First-principles data

compound, space group, theory, result
AuBr, P42/ncm, HSE06 hybrid DFT, ε_inf 5.36; optical index n 2.32; n_max − n_min 0.295; R (below Eg) 0.157; electronic contribution to the polarizability 7.70 Å³ per formula unit
La₂Zr₂O₇ (lanthanum zirconate), "C2/m, no. 12", r2SCAN meta-GGA, ε_inf 3.60; ionic dielectric constant 8.35; optical index n 1.90; n_max − n_min 0.060; R (below Eg) 0.096; electronic contribution to the polarizability 22.2 Å³ per formula unit
RhTe₆Br₃, "R3̄c, no. 167", HSE06 hybrid DFT, ε_inf 9.41; optical index n 3.07; n_max − n_min 0.738; R (below Eg) 0.258; electronic contribution to the polarizability 54.3 Å³ per formula unit
K₃Ta(O₂)₄ (potassium tetraperoxotantalate), "I4̄2m, no. 121", HSE06 hybrid DFT, ε_inf 2.51; optical index n 1.59; n_max − n_min 0.024; R (below Eg) 0.051; electronic contribution to the polarizability 14.4 Å³ per formula unit